Simulation summary

crystal; symmetry; theory; result
Cr1 La1 S3; Pnma, No. 62; DFT (r2SCAN); "cell volume V 398.4 Å³; number of atoms in the cell 20"
Ba1 F4 Mg1; Cmc21, No. 36; DFT (r2SCAN); "volume of the unit cell 347.5 Å³; number of formula units Z 4; volume per atom 14.48 Å³"
Hf1 Nb2 O8 Zr1; C222, No. 21; DFT-PBE; "unit-cell volume 332.6 Å³; number of formula units Z 2"
Li3MgRe2Pd18; I4mm; DFT (r2SCAN); "unit cell volume 701.6 Å³; number of atoms in the cell 48"